orthorhombic CrAgF7 [Pnma, No. 62], (001) surface plane, terminated by 2 F (out of CrF2) over F, Cr (out of CrF2), F, 2 F, F, Ag, Ag, F, 2 F, F, CrF2, F, F and CrF2, from the bulk band edges; DFT (r2SCAN); surface ionization energy: 8.8 eV
orthorhombic SnZn2SiN4 [Pmn21, No. 31], (110) surface plane, 8.4 Å slab; DFT (r2SCAN); surface ionization energy: 4.8 eV